Calculated properties

CdHgSeTe (Pm) was studied in WC, where its lowest optical phonon at the zone centre (negative if imaginary) equals 23.11 cm⁻¹.